Crystal; Symmetry; Theory; Remark; Result
Na2RhF6; P42/mnm; r2SCAN meta-GGA; -; net moment 0.00 μB/formula unit
monoclinic rubidium hexachloroantimonate(V) (RbSbCl6); C2/c, No. 15; DFT (PBE); -; magnetic moment per formula unit 0.00 μB
Sb2RuFeO6; C2/m; HSE03; another spin order may be lower; total magnetic moment per formula unit 6.0 Bohr magnetons
ZnCo2O3(O2); C2/m; r2SCAN meta-GGA; -; total magnetic moment per formula unit 0.00 μB
orthorhombic Ti4VIr5; Pmmm, No. 47; r2SCAN meta-GGA; -; total magnetic moment 0.37 μB per formula unit
rhombohedral Na3Cr3SiSe8; R-3m, No. 166; r2SCAN meta-GGA; -; magnetic moment per formula unit 0.00 μB
tetragonal Ta2FeCu; P4/mmm, No. 123; AM05; another spin order may be lower; total spin moment 0.88 μB per formula unit
CsY2Te3; P-6m2; DFT (PBE); -; total magnetic moment per formula unit 0.00 Bohr magnetons
Mg2Sc3N4; R-3m; r2SCAN meta-GGA; -; total magnetic moment 0.00 μB/formula unit
orthorhombic Ti3Cu3Ga2; Pmmm, No. 47; r2SCAN meta-GGA; -; net magnetic moment 1.69 μB/formula unit
monoclinic WV3Se8; Cm, No. 8; r2SCAN+D3(BJ); other calculations of this phase find no net moment; magnetic moment 2.52 μB per formula unit
trigonal Rb2Pu(PO4)2; P-3, No. 147; r2SCAN meta-GGA; -; magnetic moment 4.00 μB per formula unit